According to PET-MAD-S 1.6 (machine-learned potential), LuSc₅N₆ in P-3m1, #164 has a bulk modulus B of 194 GPa.